Calculated properties

Crystal & Space group & Theory & Hyperbolic window width [eV] & Average interband ε₂ between 800 and 2500 nm \\
\hline
Ga1 La2 Ni4 Si1 & P-3m1 & r2SCAN & 0.00 & 27 \\
Al2 Mg5 & Ibam & r2SCAN & 0.00 & 54 \\
LaZrTi & P4/nmm & r2SCAN & 0.00 & 66 \\
Cu2 Sc1 Zn9 & P6/mmm & r2SCAN & 0.00 & 53 \\
Au1 Ru3 Y4 & P4/mmm & r2SCAN & 0.00 & 36 \\
Ca3Pd2Au2 & C2/m & r2SCAN & 0.00 & 24 \\
Ag1 Zn1 Zr1 & P63/mmc & r2SCAN & 0.00 & 36 \\
Ag5 Ga6 Mg1 & C2/m & r2SCAN & 0.00 & 45 \\
Ag4In2Ga & P3m1 & r2SCAN & 0.00 & 55 \\
Y5In4Ga & P4/mmm & r2SCAN & 0.00 & 33 \\
Ge4 Mg1 Rh3 Y2 & P-4m2 & r2SCAN & 0.00 & 35 \\
Ag5 Ba2 Mg12 & R-3m & r2SCAN & 0.00 & 58 \\